Simulation summary

## orthorhombic NiBi2TeO8 (Cmmm, No. 65)
r2SCAN+U results
energy above hull: 118 meV/atom
states at Fermi level: 0.20 per eV per atom
unenhanced Sommerfeld coefficient: 5.8 mJ/(mol K²)
density: 7.67 g/cm³
formation energy with spin-orbit coupling: -1.031 eV/atom

## hexagonal Zn4Cu2Ba3 (P-6m2, No. 187)
r2SCAN meta-GGA results
energy above hull: 52 meV/atom
cohesive energy: 2.33 eV/atom
states at Fermi level: 0.55 per eV per atom
unenhanced Sommerfeld coefficient: 11.61 mJ/(mol K²)
density: 5.47 g/cm³